Simulation summary

[r2SCAN+rVV10] Ba₂ZnS₃ in Pnma (remark: without LO-TO splitting): top optical phonon = 319 cm-1
[r2SCAN+rVV10] Y₃Te₂Se in C2/m: band centre from the Fermi level (filled shells, Se 4p) = -5.42 eV
[r2SCAN+rVV10] MgCu2-type YPt₂(110) grown on β-Li₃Sb(110), coincidence cell 2 (remark: this method failed a lab check: work of separation): work of separation = 1.92 J/m²
[r2SCAN] BiScO₄ in P2/c, T = 600 K: lattice thermal conductivity (a) = 5.4 W/(m K), lattice thermal conductivity (b) = 4.7 W/(m K), lattice thermal conductivity (c) = 5.8 W/(m K)
[r2SCAN with HSE06 band edges] GaAlP₂ in P4̄m2, phosphorus monovacancy (VP), Δμ at the growth limit of lowest defect ΔH_f (remark: further charges may be stable): formation energy with Fermi level at valence band top (charge -3) = 9.51 eV
[DD-r2SCANH with spin-orbit coupling] YBi₅Ti₃MoO₁₈ in P1: calculated band gap = 3.2 eV
[r2SCAN+rVV10] AgZnInTe₃ in Cm: shear modulus = 16 GPa, Young's modulus = 44 GPa
[r2SCAN+rVV10] KLuGeS₄ in P2₁: electron mass (along b) = 0.51 m_e, electron mass (along a) = 2.1 m_e, electron mass (normal to the ab plane) = 32 m_e